When In2Se5 (Cc) is calculated with r²SCAN, the Fröhlich effective mass for holes is 2.0 mₑ and the Fröhlich effective mass for electrons is 0.33 mₑ.
We ran linear response in r2SCAN on Sc2CuSi3 (P-6m2) (spin-orbit: if heavy) and found that its λe-ph is 0.39.